Pd3Cd in Pm-3m / rev-vdW-DF2 / volume of the conventional unit cell (Z = 1) 64.59 Å³
barium thorate (BaThO3) in R-3c, No. 167 / r2SCAN / cell volume (hexagonal axes) 551.1 Å³ / number of atoms in the cell 30 / volume per atom 18.37 Å³
InAlPAs in P3m1 / PBEsol / volume of the unit cell 96.08 Å³ / number of formula units Z 1
B6 H5 Na5 O14 in P-1, No. 2 / HSE06 / unit-cell volume (30 atoms) 303.6 Å³
In5 Sc4 Sr1 in P4/mmm, No. 123 / r2SCAN / conventional cell volume (10 atoms) 242.4 Å³
Al1 Si2 Y1 in P-3m1, No. 164 / MACE-MPA-0 (machine-learned potential) / volume of the unit cell (8 atoms) 157.2 Å³
Hg1 Nb1 S2 in Pmc21, No. 26 / r²SCAN+rVV10 / cell volume V (Z = 2) 171.4 Å³ / volume per atom 21.43 Å³
monoclinic Sr2CaWO6 / PBEsol / volume of the unit cell 275.0 Å³ / number of atoms in the cell 20 / volume per atom 13.75 Å³
Al1 As4 Ga1 In4 P2 in P1, No. 1 / HSE06 / unit cell volume 306.2 Å³ / number of formula units Z 1
Mo1 Nb3 Ru2 in P4/mmm, No. 123 / r2SCAN / unit-cell volume 96.61 Å³ / number of atoms in the cell 6
BaPaW2N6 in P4/mmm / r2SCAN / unit cell volume 152.7 Å³ / number of formula units Z 1 / volume per atom 15.27 Å³
Nb1 O6 Sr2 Zr1 in P4/mmm, No. 123 / PW91 / conventional cell volume 140.1 Å³ / number of atoms in the cell 10
KScSe2 in R-3m / r²SCAN+D3(BJ)-ATM / conventional cell volume (hexagonal axes) 308.1 Å³ / number of atoms in the cell 12
Ag1 Br2 Cu2 I2 in Cmm2, No. 35 / r2SCAN / conventional cell volume 416.4 Å³ / number of formula units Z 2
Be1 Hf1 Lu2 Mg2 O12 Ti2 in I41/acd, No. 142 / r2SCAN / unit cell volume (Z = 8) 1752 Å³
Co1 Pr1 Si1 in P4/nmm, No. 129 / r2SCAN / cell volume V (Z = 2) 117.0 Å³
TaZn3 in Pm-3m / PBEsol / unit cell volume (Z = 1) 57.97 Å³
Al2 Co1 Pt1 in P4/mmm, No. 123 / SevenNet-0 (machine-learned potential) / unit cell volume (Z = 1) 52.49 Å³
Al2 Ge2 Sr3 in Immm, No. 71 / r2SCAN / cell volume V 396.8 Å³ / number of formula units Z 2 / volume per atom 28.34 Å³
Co3Ir in Pm-3m / PET-OMat-S (machine-learned potential) / unit cell volume (Z = 1) 47.35 Å³ / volume per atom 11.84 Å³
alpha-phosphorus sesquisulfide / revPBE (remark: it relaxed far from the starting structure) / unit-cell volume 3339 Å³ / number of atoms in the cell 56
Mo2 S7 Sc1 Si1 in P312, No. 149 / r2SCAN / unit-cell volume 471.2 Å³ / number of atoms in the cell 22
Cs2CeUSe6 in Fm-3m / r²SCAN+rVV10 / cell volume V (40 atoms) 1320 Å³
Cd1 S4 Zn3 in Amm2, No. 38 / r2SCAN / unit-cell volume 335.2 Å³ / number of formula units Z 2
C1 Ge2 Se1 Te5 in P3m1, No. 156 / rVV10 / volume of the conventional unit cell 242.8 Å³ / number of atoms in the cell 9 / volume per atom 26.98 Å³
Ga5 P4 Sb1 in Imm2, No. 44 / LDA / conventional cell volume 422.4 Å³ / number of formula units Z 2
Ag1 C2 K1 in P4/mmm, No. 123 / TM / volume of the unit cell 92.71 Å³ / number of atoms in the cell 4
Ga1 Ge1 Pt2 Se8 in C2/m, No. 12 / r²SCAN+D4 / volume of the conventional unit cell 1121 Å³ / number of atoms in the cell 48
Hf1 Li8 O6 in R-3, No. 148 / PET-OMat-S (machine-learned potential) / conventional cell volume (hexagonal axes) 404.0 Å³ / number of formula units Z 3 / volume per atom 8.977 Å³
La5 O12 Sn2 in C2/m, No. 12 / r2SCAN / volume of the conventional unit cell (38 atoms) 602.7 Å³
Be1 Cd1 O2 in I-42d, No. 122 / PET-MAD-S 1.6 (machine-learned potential) / unit cell volume 165.6 Å³ / number of formula units Z 4 / volume per atom 10.35 Å³
Fe1 Ni3 in Pmmn, No. 59 / SevenNet-l3i5 (machine-learned potential) / volume of the conventional unit cell (8 atoms) 87.29 Å³